Simulation summary

Calculations on Cmcm SrSn(010) on Im-3m V(110) with r2SCAN+rVV10 yield a work of separation W_sep of 1.60 J/m^2, a shortest distance across the interface of 2.89 Å and a contact potential difference Φ(film) − Φ(substrate) of -2.79 eV.

Calculations on YNbPd₂Se₅ (P1) with r2SCAN+rVV10 yield a net magnetization of 0.01 μB per atom.

Calculations on Ta₃SeIBr₆ (P3m1) with r2SCAN+rVV10 yield a ⟨V_Bader⟩(Ta) of 14.4 Å3, a ⟨V_Bader⟩(Se) of 28.4 Å3, a ⟨V_Bader⟩(I) of 36.0 Å3 and a ⟨V_Bader⟩(Br) of 30.5 Å3.

With r2SCAN+rVV10 shifted to the HSE06 gap, we obtain for zirconium molybdate (ZrMo₂O₈) (P3̄1c) a photon energy hν at the 1 per micron onset of direct absorption of 4.60 eV, a calculated onset–gap separation (E_onset − E_gap) of 0.11 eV, a photon energy hν at the 10 per micron onset of direct absorption of 4.98 eV, a linear absorption coefficient (direct transitions, 589 nm) of 0.00 per μm and a η_max of an ideal 0.5 μm thick solar cell (direct transitions only) of 0.0 %.

Calculations on chalcopyrite GaAlAs₂ with r2SCAN + SOC yield a Seebeck tensor component S_aa at 900 K without doping of -284 μV K⁻¹ and a c-axis Seebeck coefficient α_c (undoped, T = 900 K) of -234 μV K⁻¹.

With r2SCAN+rVV10, we obtain for a boron nitride (0001) [P6₃/mmc]/1L zirconium disulfide junction (remark: an idealized interface; this method failed its lab check) an inverse interfacial capacitance density in the static limit of 7.0 m²/F and a ΔEOT (relaxed ions) of 2.4 Å.

With MACE-MPA-0 (machine-learned potential), we obtain for BeHgS₂ (I4̄2d) a lowest optical phonon frequency at Γ (imaginary shown as negative) of 49.45 cm⁻¹.

With r2SCAN meta-GGA, we obtain for Mg₂VIr₃ (Cmmm) a stiffness coefficient c44 of 124 GPa, a stiffness coefficient c55 of 125 GPa and a stiffness coefficient c66 of 79.6 GPa.

With HSE06 hybrid DFT, we obtain for a Hfᵢ center in Bi₆HfO₈(PO₄)₂ (C2) (remark: further charges may be stable) a trap level E_t − E_v (5+/4+) of 0.58 eV, a trap depth E_c − E_t (5+/4+) of 3.54 eV, a trap level E_t − E_v (4+/2+) of 2.02 eV, a trap depth E_c − E_t (4+/2+) of 2.10 eV, a trap level E_t − E_v (2+/+) of 3.74 eV and a trap depth E_c − E_t (2+/+) of 0.37 eV.

Calculations on hexagonal MnScO₃ with r2SCAN+U yield an incompressibility of 188 GPa.

With r2SCAN+rVV10 with HSE06 band edges, we obtain for nickel(001) bonded to tantalum pentoxide (111) an electron injection barrier of 1.07 eV.

Calculations on cubic strontium titanate with DD-r2SCANH yield a calculated E_gap of 3.78 eV. Experimentally, it has a band gap of 3.2 eV (bulk).

Calculations on Ca₂RuGa (R3m) with r2SCAN+rVV10 yield an average volume per atom of 27.7 A^3/atom.

Calculations on PtAg (Pmmn) with r2SCAN meta-GGA yield a Pt-5d N(E_F) per eV per Pt atom of 0.52 and an Ag-4d N(E_F) per eV per Ag atom of 0.034.

Calculations on yttrium palladium bismuthide (YPdBi) (P6₃/mmc) (non-spin-polarized) with r2SCAN meta-GGA yield a D_calc of 9.31 g/cc, a cohesive energy E_c of 4.36 eV atom⁻¹ and a DOS(E_F) of 0.21 per eV per atom.

Calculations on LaPtAl4 (Cmcm) with r2SCAN meta-GGA yield a number of 5d electrons per lanthanum atom in filled states of 2.5, an occupied La 5d band center relative to the Fermi level of -2.48 eV, a number of 4f electrons per lanthanum atom in filled states of 0.2, an occupied La 4f band center relative to the Fermi level of -1.56 eV, a number of 5d electrons per platinum atom in filled states of 9.0 and an occupied Pt 5d band center relative to the Fermi level of -4.63 eV.

With r2SCAN + SOC, we obtain for Cu₂ZrTe₂Se (C2/m) (remark: The undoped crystal's own electrons and holes change the coefficient by 10 μV/K or more up to 10¹⁸ per cm³ at 300 K, up to 10¹⁹ at 600 K and up to 10²⁰ at 900 K, and the second set's often at heavier doping and lower temperature too. Those values hang on the gap, and on giving electrons and holes the same relaxation time. r2SCAN usually makes a gap too narrow. HSE06 gives these bands a gap of 0.60 eV) a Seebeck coefficient S of the undoped material in its most conductive direction at 300 K of 187 μV K⁻¹, a Seebeck coefficient S of the undoped material in its most conductive direction at 600 K of 92 μV K⁻¹, a Seebeck coefficient S of the undoped material in its most conductive direction at 900 K of 58 μV K⁻¹, a thermopower S at 300 K (undoped, direction of second-highest electrical conductivity) of 334 μV K⁻¹, a thermopower S at 600 K (undoped, direction of second-highest electrical conductivity) of 211 μV K⁻¹ and a thermopower S at 900 K (undoped, direction of second-highest electrical conductivity) of 159 μV K⁻¹.

With r2SCAN meta-GGA, we obtain for FePt₂ (Immm) a shortest Fe–Pt distance of 2.68 Å.

With r2SCAN meta-GGA, we obtain for Sc₄NiZn (F4̄3m) a D_calc of 4.28 g/cc, an energy above the lowest-energy combination of other phases of 9 meV per atom, a cohesive energy E_c of 4.01 eV atom⁻¹ and a DOS(E_F) of 1.24 per eV per atom.

Calculations on a Cl_O center in Hf₃TiO₈ (I4̄2m) (Wyckoff 8i, x = 0.22, y = 0.22, z = 0.41, growth conditions giving the defect its lowest formation energy) with r2SCAN with HSE06 band edges (remark: further charges may be stable) yield a formation energy at the VBM for charge state +1 of -1.66 eV and a formation energy at the VBM for charge state 0 of 2.63 eV.

Calculations on W2HfS5Te (Cm) with r2SCAN+D3(BJ) (remark: doubtful) yield an orientationally averaged effective hole mass (harmonic average) of 1.753 m₀.

With a learned potential, we obtain for amorphous GeAsTeSe (atomic ratio Ge:As:Te:Se = 26:22:33.8:18.2) a mass density ρ_m of 4.891 g/cc, a number density n of 31.716 atoms/nm³ and an average coordination number Z of 2.785.

With r2SCAN meta-GGA, we obtain for strontium tetrafluoroborate (Sr(BF₄)₂) (C2/m) an incompressibility of 40 GPa.

With PBEsol+SOC, we obtain for Ru₂CoNi (112̄0) (P6̄m2) (3.9 Å slab) a N(E) within ~0.2 eV of E_F of 1.519 states/eV per atom, a largest local magnetic moment (spin contribution) of 1.686 μB and a maximum on-site orbital magnetic moment (absolute value) of 0.091 μB.

Calculations on Ge₃₁MoTe₈Se₂₄ (Cm) with r2SCAN+rVV10 yield an average volume per atom of 24.2 A^3/atom.

Calculations on Na₅Eu₄Si₄O₁₆F (I4̄) with r2SCAN meta-GGA yield a V_zz at the Si nucleus of 1.27 ×10²¹ V/m², an asymmetry parameter of the electric field gradient at Si of 0.17, a V_zz at the F nucleus of -3.33 ×10²¹ V/m² and an asymmetry parameter of the electric field gradient at F of 0.00.

With derived from r2SCAN and from the RPA on formation and cohesion (on r2SCAN's orbitals), we obtain for TiW₄SiB₂ (I4/mcm) an absolute difference between the RPA and DFT formation energies of 0.04 eV atom⁻¹.

With HSE06 hybrid DFT, we obtain for a Cr_Al center in amorphous Al₂HfO₅ (averaged over sites) (remark: this method missed its lab check; a learned potential made the glass) an E_t − E_V, vertical transition +2 → +1 of 2.48 eV, a vertical charge transition level below the CBM, charge +2 to +1 of 3.25 eV, an E_t − E_V, vertical transition +1 → 0 of 3.68 eV and a vertical charge transition level below the CBM, charge +1 to 0 of 2.05 eV.

Calculations on Sr2BiSbS5 (Cmc21) with r2SCAN+rVV10 yield a polar well depth ΔE per atom (upper bound) of 36.6 meV per atom and an E_nonpolar − E_polar of 36.6 meV per atom.

With r2SCAN+U+rVV10, we obtain for TlSrFe₂Br₈ (P1) a shortest Fe–Br distance of 2.32 Å, a shortest Sr–Br distance of 2.98 Å and a shortest Tl–Br distance of 3.32 Å.

With r2SCAN+rVV10, we obtain for La₆Mg₂ON (Fm3̄m) an unscreened free-electron (Drude) plasma energy of 4.13 eV, a lowest plasmon excitation energy of 5.59 eV, a plasmonic quality factor −ε_1/ε_2 at 633 nm of 0.50, a solar absorptance of an opaque sample of 40 %, a VLT (10 nm film) of 29 % and an average interband ε₂ between 800 and 2500 nm of 21.

Calculations on UCu₂Ge₂ (I4/mmm) with DFT-LDA yield a net magnetization of 0.49 μB per atom. In experiments on it, the saturation moment per atom is 0.176 μB.